DFT results

GaBP2 in P-4m2; DFT-PBEsol; density ρ 3.824 g/cm³; mean distance to the closest neighbouring atom 2.103 angstrom; average distance d_avg from B to the 4 nearest atoms 2.041 angstrom; average distance d_avg from Ga to the 4 nearest atoms 2.290 angstrom
YC6 in Pm-3m; DFT-PBE; volume per atom 9.3 Å³/atom
ZnRu2O4 in Fd-3m, double counting: following, kelvin: 600; PBEsol+DMFT at 600 K, paramagnetic; DMFT gap in the paramagnetic phase 0.0 eV; ratio of the DMFT effective mass to the band mass 2.1; Sommerfeld parameter γ per f.u. in dynamical mean-field theory (DMFT) 78.1 mJ/(mol K²); maximum single-axis long-lived local moment of the paramagnetic phase from DMFT 0.7 μ_B; largest unscreened (instantaneous) local moment along one axis within DMFT 1.39 μ_B
B1 ScSe; DFT-PBE; D(E) averaged from about 0.2 eV below to about 0.2 eV above E_F 0.631 states/eV per atom; average electron speed at the Fermi level 6.380 10⁵ m/s
LaAcGa2O6 in R32; DFT (r2SCAN); magnetic moment per atom 0.00 μB/atom
L12 ScGa3 in Pm-3m, -1.5% biaxial strain in the (111) plane; PET-OMAD-S (machine-learned potential); wavenumber of the lowest-lying optical phonon at the Brillouin zone centre (negative if imaginary) 126.2 1/cm
GaAs with 50% GaP, doped with 10^18.55 cm⁻³ Be, grown at 800 °C with anion share 0.57 and 10^−1 bar of hydrogen, annealed at 550 °C; HSE (33% exact exchange) defect and phase energies in mass action (remark: in holes, at the solubility limit); log10 doping limit (cm⁻³) 19.37
Dy3WO6(BO3) in P63; hybrid DFT (HSE06) (remark: 4f levels left out); computed direct band gap 4.95 eV
Rb4ICl3 in Pm-3m; DFT-PBE; bulk elastic modulus 12 GPa
MnSb2Se4 in C2/m; DFT (r2SCAN); computed direct band gap 1.23 eV
OsRhSb5Se in P1; r2SCAN+rVV10; density ρ 8.40 g/cm³; energy above the convex hull of competing phases 35 meV per atom; cohesive energy per atom 4.16 eV/atom
fluorite-type PtAl2, +1.5% isotropic strain within the (110) plane; DFT-PBEsol; wavenumber of the lowest-lying optical phonon at the Brillouin zone centre (negative if imaginary) 226.7 1/cm; electron-phonon coupling constant λ 0.413; electron mean free path at room temperature 13.10 nm
cubic GaP, +2.4% (001) biaxial strain, out-of-plane dimension fixed; GW (G0W0 from PBE); computed energy band gap 1.89 eV; vs experimental value: unstrained GaP (zinc-blende, F-43m): band gap = 2.3 eV (indirect)
VC2 in P6/mmm, in the unit cell of VB2; DFT (r2SCAN) (remark: doubtful); wavenumber of the lowest-lying optical phonon at the Brillouin zone centre (negative if imaginary) -540.6 1/cm
In2GaP3 in I-4m2; DFT-PBE; enthalpy of formation -0.28 eV/atom
LaCu2InO4 in P-1, Hg substituting for In, 1 in 4; MACE-MPA-0 (machine-learned potential); energy of substitution 2.64 eV
La2BeO4 in P21/c; DD-r2SCANH with spin-orbit coupling; difference between the lowest direct and fundamental band gaps (E_dir − E_g) in DD-r2SCANH 0.02 eV
NaLiTiF6 in P312; r2SCAN+rVV10; density ρ 2.97 g/cm³; energy above the convex hull of competing phases 5 meV per atom; cohesive energy per atom 4.95 eV/atom
Rb4P21I in Cmcm; r2SCAN+rVV10; maximum Brillouin figure of merit n⁷p²/(ρv) 1965 10⁻⁹ m² s/kg; mean refractive index change per unit pressure 81.95 10⁻³ per GPa; max. stress optical coefficient (SOC) 47.75 per TPa; maximum M_2 (longitudinal acoustic mode) 286.3 10⁻¹⁵ s³/kg
Lu2MgSe4 in R-3m; HSE06+D3; enthalpy of formation -1.85 eV/atom
RbTl2VO4 in Imm2; r2SCAN+rVV10; enthalpy of formation -1.90 eV/atom
KMo2TcTe3 in P21/m; r2SCAN+rVV10; volume per atom 25.9 Å³/atom
Zn2SSe in P-4m2, +3% isotropic strain within the (001) plane; r2SCAN+D3(BJ); strain energy E_s 9.594 meV per atom; ⟨σ_∥⟩ (tension positive) 2.446 GPa
Sr2(HF2)F5 in P-3m1, start: HSE06; derived from G0W0 from HSE06; G0W0 correction to the HSE06 band gap 3.52 eV
CaPdGeSi2 in I4mm; anisotropic Eliashberg theory in r2SCAN; anisotropic Migdal–Eliashberg critical temperature T_c calculated with r²SCAN 4.3 K
chalcopyrite CdSnAs2 in I-42d; r2SCAN+rVV10; enthalpy of formation -0.18 eV/atom; vs experimental value: formation enthalpy = -60.7 kJ/mol, or -0.157 eV/atom
Ba2CaGa6 in P6/mmm; DFT (r2SCAN); width of the hyperbolic energy window 0.00 eV; CIELAB chroma 19; CIE 1976 lightness (L*) 66; a* (CIE 1976 L*a*b*) 14; b* color value (+ yellow, − blue) -12; minimum plasma energy over polarizations 1.95 eV
α-SnSe in Pnma, sheet, 3 layers; HSE06@PBE; computed min. direct gap 1.403 eV; vs experimental value: bulk SnSe (orthorhombic, Pnma): smallest direct gap = 1.2 eV (300 K)
InAlTeO6 in P312; a calculation of effective masses (r2SCAN on HSE06's structure, without spin-orbit coupling); avg. m_h* 5.29 mₑ; m*_DOS,e 0.30 mₑ; m*_e along the lightest axis 0.30 mₑ; heaviest principal electron mass 0.31 mₑ; energy separation to the next conduction band at the CBM 4.53 eV; hole DOS mass 22.10 mₑ
CrB-type YSi; DFT (r2SCAN); D(E) averaged from about 0.2 eV below to about 0.2 eV above E_F 0.482 states/eV per atom; directionally averaged bare plasma frequency 3.796 eV; orientation-averaged ρλ product 17.70 10⁻¹⁶ Ω m²
SrCa3O4 in C2/m; DFT (r2SCAN); magnetic moment per atom 0.00 μB/atom
Fe2HfCl10 in C2/m; r2SCAN+rVV10; enthalpy of formation -1.52 eV/atom